crystal	space group	method	result
CHf$_3$P$_3$Zr	Amm2	PBE	conventional cell volume (Z = 2) 268.8 Å³
Au$_3$CaZn$_3$	P6$_3$/m	PBEsol	unit-cell volume 248.5 Å³; number of atoms in the cell 14
SnSi2O6	C2	rigid-ion Morse (force field)	unit cell volume (Z = 2) 266.7 Å³; volume per atom 14.81 Å³
As$_2$CaMgRb$_2$	P$\bar{4}$m2	N12	volume of the conventional unit cell (Z = 1) 185.7 Å³
platinum diantimonide	Fm$\bar{3}$m	rMS-RPBEl	cell volume V 283.3 Å³; number of formula units Z 4; volume per atom 23.61 Å³
GeNa$_2$O$_6$Te	R3	HSE06	cell volume (hexagonal axes) 361.5 Å³; number of formula units Z 3; volume per atom 12.05 Å³
CrITe$_2$	Cmcm	r²SCAN+rVV10	volume of the unit cell (16 atoms) 507.4 Å³
zinc blende calcium sulfide	-	PBE	unit cell volume 249.8 Å³; number of formula units Z 4
Cl$_6$InNa$_3$	P$\bar{3}$1c	r²SCAN+rVV10	unit cell volume 497.0 Å³; number of formula units Z 2
K2LaBiS4	P2/m	r2SCAN	volume of the unit cell (8 atoms) 225.7 Å³; volume per atom 28.21 Å³
niobium diarsenide	I4/mmm	rev-vdW-DF2	unit-cell volume (6 atoms) 103.1 Å³
F$_5$GaMn	Immm	r²SCAN+U	cell volume V 183.5 Å³; number of atoms in the cell 14